formula  space group  functional  highest longitudinal piezoelectric stress constant [C/m²]  maximum longitudinal piezoelectric strain coefficient [pC/N]  maximum longitudinal piezoelectric voltage coefficient [mV m/N]  largest shear piezoelectric strain constant [pC/N]  dh [pC/N]  max. k_t² [%]
ordered Na0.625Li0.375NbO3  R3  r2SCAN  5.46  76.2  95.2  154.5  12.7  38.1
SrSnP2Se6  P21  r2SCAN+rVV10  0.98  25.5  109.4  20.3  31.9  12.1